Calculations on HfZrRhCu [F-43m, #216] with r2SCAN meta-GGA yield a reflectivity (450 nm) of 26 %, a reflectivity (550 nm) of 49 %, a reflectivity (633 nm) of 53 % and a reflectivity (650 nm) of 55 %.